First-principles data

With MACE-MPA-0+D3(BJ) (machine-learned potential), we obtain for trigonal Se a unit-cell volume (3 atoms) of 86.14 Å³ and a volume per atom of 28.71 Å³. Calculations on RbBa2Cr2F11 in I4/mmm with r2SCAN+U+rVV10 yield a unit-cell volume (32 atoms) of 523.5 Å³ and a volume per atom of 16.36 Å³. Calculations on MgBiSbF₈ in Cm with PET-MAD-S 1.6+D3(BJ) (machine-learned potential) yield a unit-cell volume (22 atoms) of 306.2 Å³. With rev-vdW-DF2, we obtain for Pt₄S₃Se₂Te₃ in P3m1 a unit-cell volume of 263.7 Å³ and a number of formula units Z of 1. Calculations on Zr2O3S in Pmm2 with DFT (PBE) yield a unit-cell volume of 203.4 Å³ and a number of atoms in the cell of 12. Calculations on FeNi in P6̄m2 with EAM (force field) yield a unit-cell volume of 22.61 Å³ and a number of formula units Z of 1. Calculations on NaAu₃S₂ in Fd3̄m with DFT-LDA yield a unit-cell volume of 1852 Å³, a number of formula units Z of 16 and a volume per atom of 19.29 Å³. With DFT (PBEsol), we obtain for CuSnO₃ in R3̄ a unit-cell volume (hexagonal axes) of 337.9 Å³ and a number of formula units Z of 6. Calculations on Ga₄Al₃NSb₆ in R3m with HSE06 hybrid DFT yield a unit-cell volume (hexagonal axes, Z = 3) of 1107 Å³. Calculations on Cu₂SiS₃ in Imm2 with PET-OMat-S (machine-learned potential) yield a unit-cell volume of 213.9 Å³ and a number of atoms in the cell of 12. With PET-MAD-S 1.6 (machine-learned potential), we obtain for Sc₃BiS₆ in P2₁/m a unit-cell volume (Z = 2) of 421.9 Å³. Calculations on NbW3 in Fm-3m with DFT (PBEsol) yield a unit-cell volume (16 atoms) of 256.7 Å³ and a volume per atom of 16.04 Å³.